First-principles data

1. KMo₂O₂F₉ [P2/c]: r2SCAN+rVV10 valence-band density-of-states effective mass 11 m_0, effective density of states in the valence band at room temperature 8.9e+20 cm^-3, energy spacing of the two uppermost valence bands 0.00 eV